formula  symmetry  system  method  remark  result
LuV$_{2}$  No. 191  -  HSE06  -  volume 17.7 Å³/atom
CdLiNaTe$_{2}$  No. 36  H$_{\mathrm{i}}$ defect  r2SCAN+rVV10  -  binding energy of one added H atom -1.60 eV; volume that one added H atom takes up 7.9 Å³; change of the cell's net moment with one H atom added 1 μB
ordered V$_{3}$Sn$_{0.5}$Si$_{0.5}$  No. 200  -  r²SCAN  metallic, and in good metals electrons carry most of the heat  bulk over shear modulus 2.59; longitudinal sound speed 6.47 km/s; transverse sound speed 3.26 km/s; mean sound speed 3.66 km/s; Debye temperature 453 K; minimum lattice thermal conductivity 1.3 W/(m K)
tetragonal thallium indium selenide  No. 140  -  r2SCAN+rVV10  -  bulk modulus 32 GPa
Ni$_{2}$O$_{8}$Te$_{3}$(001) slab  No. 15  O-terminated, with Te beneath, from the bulk band edges  HSE06  -  surface electron affinity 2.01 eV
CaLa$_{4}$Zn$_{5}$  No. 123  -  r²SCAN  -  resistivity times mean free path along worst axis 24.7 ×10⁻¹⁶ Ω m²; spin polarisation of current 0.0 %
Na2PtH6  Fm-3m  Mg on Na's site  DD-RSH-CAM  -  transition level above valence band (+1/-1) 5.45 eV; transition level below conduction band (+1/-1) 0.61 eV
IrTa  No. 51  -  r²SCAN  -  density 19.55 g/cm³; energy above competing phases 10 meV/atom; cohesive energy 8.18 eV/atom; states at Fermi level 0.71 per eV per atom
RhRuSi$_{2}$Sr  No. 119  -  r²SCAN  -  volume 18.1 Å³/atom
Cu$_{2}$ScZn$_{10}$  No. 69  -  r²SCAN  -  width of hyperbolic range 0.00 eV; mean interband ε2 from 800 to 2500 nm 47
Hf2TiS6  C2/m  Hf on Ti's site, in the growth that favours it most  r2SCAN+rVV10 with HSE06 band edges  Its formation energy is below zero at every Fermi level, so either the crystal takes up this defect in bulk, or a competing phase that would limit it isn't listed  formation energy with Fermi level in mid gap -0.14 eV
MoZr3Se6Te2  P3m1  at 4.5 GPa  optB88-vdW  -  density of states within about 0.4 eV of the Fermi level 0.372 states/eV per atom
Ba$_{2}$GaIn$_{3}$Zn$_{4}$  No. 115  -  r²SCAN  -  shear modulus 22.5 GPa; Young's modulus 58.3 GPa; Poisson ratio 0.29; density 6.38 g/cm³; hydrostatic bulk modulus 47.0 GPa; universal anisotropy index 0.17
La8CoNiIr2  Cmmm  -  r²SCAN  -  states at Fermi level with spin-orbit coupling 0.76 per eV per atom; cohesive energy with spin-orbit coupling 4.75 eV/atom
B$_{2}$BaHfO$_{6}$  No. 167  -  r²SCAN  -  static permittivity 11.8
Al$_{2}$Mg$_{2}$Se$_{5}$  No. 164  Mn$_{\mathrm{Mg}}$ defect  r2SCAN+rVV10 with HSE06 band edges  -  emission width at 300 K (electron capture at charge +1) 0.37 eV